Mn2BiSb3O8 (Ama2) | PBE+U | total magnetic moment: 0.00 μB/formula unit
Be2Ga5P5Se2 (Pmn21) | HSE06 | total magnetic moment: 0.00 μB/formula unit